{"compound": "CoRh2Ru (110) surface", "space_group": "P4/mmm, tetragonal", "system": "5.6 Å thick", "method": "PBEsol+DMFT", "electronic heat capacity coefficient γ [mJ/(mol K²)]": 38.428}